Calculated properties

Th3P4-type Th3Sb4 by r2SCAN+rVV10 shifted to the HSE06 gap -> optical absorption coefficient for vertical transitions at a wavelength of 589 nm 40 per μm, ideal PCE at 0.5 μm absorber thickness (direct transitions only) 2.4 %